First-principles data

According to HSE06 hybrid DFT, yttrium diselenide [P2₁/c] has a calculated band gap of 0.55 eV.
At the HSE06 hybrid DFT level, WV [Pm-3m] shows a calculated band gap of 0.00 eV.
According to r2SCAN meta-GGA, Zr2Au3Ga [Pmm2] has a calculated band gap of 0.00 eV.
According to HSE06 hybrid DFT, (NH4)2MoO4 [C2/m] has a calculated band gap of 5.97 eV.
According to r2SCAN+D3(BJ), C2Br6Zn [P21/c] (at 2 GPa) has a calculated band gap of 2.36 eV.
According to HSE06 hybrid DFT, Ge2S3 [C2] has a calculated band gap of 2.75 eV.
According to HSE06 hybrid DFT, Rb₃Mn₂Cl₈ [C2/m] has a calculated band gap of 0.00 eV.
At the r2SCAN meta-GGA level, Mg3Ag13 [P4mm] shows a calculated band gap of 0.00 eV.
According to HSE06 hybrid DFT, CsAlTe₃ [P2₁/c] has a calculated band gap of 2.04 eV.
At the HSE06 hybrid DFT level, Sc₃TaN₄ [Cmmm] shows a calculated band gap of 0.00 eV.
According to evGW@r2SCAN, C₈H₆Te₂ [P2₁/c] has a calculated band gap of 3.90 eV.
According to r2SCAN meta-GGA, the (100) surface of Sn₄GeTe₅ [I4] (14.7 Å film) has a calculated band gap of 0.75 eV.